Simulation summary

Formula	Symmetry	Theory	Result
Ag₂Au₆Ga	Immm	DFT (r2SCAN)	C_abs/V of a small sphere in water (400–700 nm) 25 μm²/μm³; C_abs/V of a small sphere in water (700–1350 nm) 3.2 μm²/μm³
In₂AlGaTe₄	I-42m	PET-MAD-S 1.6 (machine-learned potential)	minimum optical phonon frequency ω_min at the Γ point (imaginary modes negative) -35.27 cm⁻¹